Ag2MgSnS4 (space group P-42m, #111) by a fit to the RPA's screening (on r2SCAN's bands) => screening parameter μ 1.22 Å⁻¹
ScGaO3 (space group C2/m, #12) by a fit to the RPA's screening (on r2SCAN's bands) => screening parameter μ 1.44 Å⁻¹
ScInS3 (space group I41/amd) by a fit to the RPA's screening (on r2SCAN's bands) => screening parameter μ 1.24 Å⁻¹
CsAgHfSe3 (space group Cmcm) by a fit to the RPA's screening (on r2SCAN's bands) => screening parameter μ 1.23 Å⁻¹